DFT results

Calculations on Ba7B4S13(001) surface (C2/c, #15) (top layer half a layer of S, then S) with r2SCAN+rVV10 yield an out-of-plane displacement of outer sulfur atoms (positive away from the slab centre) of -0.11 Å.
Calculations on vacancy-ordered double perovskite rubidium hexaiodoplatinate(111) surface (top layer RbI3, then Pt) with r2SCAN+rVV10 yield an out-of-plane displacement of outer iodine atoms (positive away from the slab centre) of 0.01 Å and an out-of-plane displacement of outer rubidium atoms (positive away from the slab centre) of -0.28 Å.
Calculations on columbite titanium dioxide(110) surface (top layer O, then Ti) with DFT-r2SCAN yield an out-of-plane displacement of outer oxygen atoms (positive away from the slab centre) of 0.32 Å.
With DFT-r2SCAN, we obtain for BaMg2(PO4)2(0001) surface (R-3, #148) (top layer half a layer of Ba, then O) an out-of-plane displacement of outer barium atoms (positive away from the slab centre) of -0.47 Å.
With DFT-r2SCAN, we obtain for orthorhombic zinc silicon nitride(010) surface (Pna2_1, #33) (top layer N, then ZnSi) an out-of-plane displacement of outer nitrogen atoms (positive away from the slab centre) of 0.04 Å.
With DFT-r2SCAN, we obtain for the (100) surface of Hf7ZrO16 (P-1) (ending in 2 O over 2 O and HfZrO2) an out-of-plane displacement of outer oxygen atoms (positive away from the slab centre) of 0.02 Å.
With DFT-r2SCAN, we obtain for a (101)-oriented surface of rubidium tetraperoxotantalate (Rb3Ta(O2)4) (I-42m, #121) (top layer half a layer of Rb, then O) an out-of-plane displacement of outer rubidium atoms (positive away from the slab centre) of -0.29 Å.
Calculations on delafossite silver nickelate(10-11) surface (R-3m, #166) (top layer half a layer of Ni, then O) with DFT-r2SCAN yield an out-of-plane displacement of outer nickel atoms (positive away from the slab centre) of -0.36 Å.
Calculations on a (0001)-oriented surface of Ba-Al compound Ba7Al10 (R-3m, #166) (top layer Ba, then Al) with DFT-r2SCAN yield an out-of-plane displacement of outer barium atoms (positive away from the slab centre) of -0.10 Å.
Calculations on the (001) surface of Cr3C2 (Cmcm) (ending in half a plane of CrC over Cr) with DFT-r2SCAN yield an out-of-plane displacement of outer chromium atoms (positive away from the slab centre) of -0.05 Å and an out-of-plane displacement of outer carbon atoms (positive away from the slab centre) of -0.30 Å.
Calculations on a (110)-oriented surface of scandium zirconium oxide (Sc2ZrO) (Cmmm, #65) (top layer half a layer of Zr, then Sc) with DFT-r2SCAN yield an out-of-plane displacement of outer zirconium atoms (positive away from the slab centre) of -0.32 Å.
With DFT-r2SCAN, we obtain for a (10-10)-oriented surface of lanthanum manganese iron sulfide (La3MnFeS7) (P6_3, #173) (top layer half a layer of Mn, then S) an out-of-plane displacement of outer manganese atoms (positive away from the slab centre) of -0.43 Å.